DFT results

* ordered Ge0.375Si0.625 (space group P-4m2, No. 115): Tersoff (force field) conventional cell volume 167.6 Å³, number of atoms in the cell 8, volume per atom 20.95 Å³
* NbTa7Mo (space group Imm2): DFT (PBEsol) volume of the conventional unit cell 312.3 Å³, number of formula units Z 2